DFT results

We ran GGA-PBEsol on monoclinic BaFe2P2Cl2 (C2/m) (remark: another spin order may be lower) and found that its total magnetic moment per formula unit is 2.65 μB.

We ran r²SCAN on hexagonal Zr9W4B (P6_3/mmc) and found that its magnetic moment per formula unit is 0.00 μB.

When rhombohedral MnFeCo2Al4 (R-3m) is calculated with r²SCAN, the total spin moment is 0.21 μB/formula unit.

When tetragonal CrNi2Ir (I-4m2) is calculated with r²SCAN, the magnetic moment is 0.00 μB/formula unit.

We ran MGGAC on Co2P2O7 (P21/c) (remark: other calculations of this phase find no net moment) and found that its total spin moment is 6.00 μB/formula unit.

When CaPtTeO6 (P312) is calculated with r2SCAN+rVV10, the magnetic moment is 0.00 μB/formula unit.

We ran r2SCAN+D4 on monoclinic VCO4 (C2/m) and found that its net moment per formula unit is 0.00 μB.

We ran PBE+D3 on Heusler Ru2MnSi (Fm-3m) (remark: in its own antiferromagnetic order) and found that its total spin moment is 0.00 μB/formula unit.

When CaIr2Si2 (Pnma) is calculated with r²SCAN, the net magnetisation is 0.00 μB per formula unit.

When MnNi6Hg (P4/mmm) is calculated with DFT-LDA (remark: another spin order may be lower), the total magnetic moment is 4.31 μB per formula unit.

We ran HSE on cubic TiFe4Ir (F-43m) (remark: doubtful) and found that its magnetic moment per formula unit is 11.11 μB.

When orthorhombic LiCrHfS4 (Imma) is calculated with r²SCAN, the magnetic moment per formula unit is 0.00 μB.